Q: What does r2SCAN0 give for orthorhombic Co₂Si?
A: The m_spin(Co) is 1.82 μB.